Computed values

Compound & Space group & Functional & Result \\
\hline
Ca2LaAu2 & P21/m & r²SCAN & nearest neighbours (Au–Au) 2.99 Å; nearest neighbours (Ca–Au) 3.04 Å; nearest neighbours (La–Au) 3.08 Å \\
Cs3LiPu2Se6 & C2/m & r2SCAN+rVV10 & nearest neighbours (Pu–Se) 2.83 Å; nearest neighbours (Li–Se) 2.90 Å; nearest neighbours (Cs–Se) 3.56 Å \\
YVF6 & Fm-3m & r2SCAN+U & nearest neighbours (V–F) 1.94 Å; nearest neighbours (Y–F) 2.17 Å \\
GdTe2 & #129 & r2SCAN+rVV10 & nearest neighbours (Te–Te) 3.14 Å; nearest neighbours (Gd–Te) 3.20 Å \\